First-principles data

Crystal	Space group	Functional	Remark	Magnetic moment [μB/formula unit]
LiCrGe2O6	P2_1/c	DFT (PBE)	in its own antiferromagnetic order	0.00
Sr2ZnGeSi2	Pmm2	r2SCAN+rVV10	-	0.00
Ti2AsH	Cmcm	r2SCAN meta-GGA	-	0.00
VTcBr2Cl4	C2/m	r2SCAN+U+rVV10	-	0.00
Ca4Co6MoO16	Fmm2	r2SCAN meta-GGA	-	0.00
B2 TaRu	Pm-3m	DFT (PBE)	-	0.00
ReCoOs	Ama2	r2SCAN meta-GGA	-	0.00
Pd7Bi8	P-3m1	r2SCAN+rVV10	-	0.00
Ba3MoTc2O9	P4/mmm	r2SCAN+U	-	0.00
KPbCl3	R-3	r2SCAN+rVV10	-	0.00
Ni2HfZrS6	P-3m1	r2SCAN+rVV10	-	0.00
DyIrSi3	I4mm	PBEsol+SOC	other calculations of this phase find no net moment	4.51
MgCdTe2	P-4m2	r2SCAN meta-GGA	-	0.00
VAlO3	P2_1/m	SCAN+rVV10	not the ground state	2.0
Ti2AlSi3	Amm2	r2SCAN meta-GGA	-	0.00
KCuZnAs4	I-4m2	r2SCAN meta-GGA	-	0.00
MnBiO3	Pm-3m	DFT-LDA	another spin order may be lower	3.71
BaBeTe2	I-42d	r2SCAN meta-GGA	-	0.00
Mg12O11	P4/mmm	r2SCAN meta-GGA	-	0.00
Ba8Ag3Au	R-3m	r2SCAN+rVV10	-	1.02
La11V12O36	P1	r2SCAN+U	-	0.00
Li3Sc3Ge2As	P-62m	DFT (PBEsol)	-	0.00
Co2Pt2Ni5	C2/m	rMS-RPBEl	-	8.08
half-Heusler FeZrTe	-	r2SCAN+rVV10	-	0.00